DFT results

Crystal & Space group & Case & Theory & Remark & Vacancy-induced change in total magnetic moment [μ_B] \\
\hline
ordered Ba0.25Sr0.75Ag & Pm & neutral barium vacancy defect (Vac_Ba) & r2SCAN meta-GGA & - & 0.00 \\
Na3SmCl6 & R3 & neutral Sm vacancy & r2SCAN+rVV10 & 4f moments left out & 1 \\
ThCaGe3O9 & R-3 & neutral oxygen vacancy defect (Vac_O) & r2SCAN meta-GGA & - & 0.00 \\
Y3GeTe2 & Immm & neutral tellurium vacancy defect (Vac_Te) & r2SCAN+rVV10 & - & 0.00 \\